DFT results

* Y4Zr3O12 in P1, #1, 600 K: r2SCAN lattice thermal conductivity κ_L in the a direction 2.1 W m⁻¹ K⁻¹, phonon thermal conductivity along b 1.8 W m⁻¹ K⁻¹, κ_L,c 1.9 W m⁻¹ K⁻¹